r2SCAN+rVV10 run on alpha2-Ti3Ga finished: conventional cell volume (8 atoms) = 128.2 Å³
PBEsol run on LuScOsPt [F-43m] finished: conventional cell volume = 279.8 Å³, number of formula units Z = 4